DFT results

| crystal | symmetry | method | mass density [g/cm3] | energy relative to competing phases [meV/atom] | atomisation energy per atom [eV atom⁻¹] | D(EF) [per eV per atom] |
|---|---|---|---|---|---|---|
| LuRu3B2 | P6/mmm | GGA-PBE | 10.60 | -14 | 6.61 | 0.61 |